Calculated properties

At the DFT (PBEsol) level, O8PbSnSr4 (C2/m, no. 12) shows a unit-cell volume of 430.5 Å³ and a number of atoms in the cell of 28.
According to HSE06 hybrid DFT, Cs2F6Pb (P-3m1, no. 164) has a volume of the conventional unit cell (9 atoms) of 187.5 Å³.
According to SevenNet-0 (machine-learned potential), LiAg2F6 (P321) has a unit cell volume (9 atoms) of 127.6 Å³.
According to r2SCAN meta-GGA, LuAsSe (Pnma) has a unit cell volume (12 atoms) of 254.8 Å³.
At the r2SCAN meta-GGA level, AsOsP (Pmn2_1, no. 31) shows a volume of the unit cell of 95.40 Å³, a number of atoms in the cell of 6 and a volume per atom of 15.90 Å³.
According to SevenNet-l3i5 (machine-learned potential), AgCoV4 (P4/mmm, no. 123) has a unit-cell volume of 81.18 Å³ and a number of formula units Z of 1.
At the r2SCAN meta-GGA level, As4Ca2Ni3Zn (P-4m2, no. 115) shows a unit cell volume (Z = 1) of 168.5 Å³.
At the r2SCAN meta-GGA level, HfTa3CN3 (Pm-3m) shows a unit cell volume (Z = 1) of 87.78 Å³ and a volume per atom of 10.97 Å³.
According to HSE06 hybrid DFT, AlFe (Pm-3m, no. 221) has a unit-cell volume (2 atoms) of 22.82 Å³.
At the r2SCAN meta-GGA level, Gd3Ge4LuO14 (R-3m, no. 166) shows a conventional cell volume (hexagonal axes) of 740.5 Å³ and a number of formula units Z of 3.
According to r²SCAN+U, FeLa2O6Rh (R-3, no. 148) has a cell volume V (hexagonal axes) of 367.8 Å³ and a number of atoms in the cell of 30.
At the r2SCAN meta-GGA level, CrNi15Sb4 (P4/mmm, no. 123) shows a unit-cell volume of 245.4 Å³ and a number of formula units Z of 1.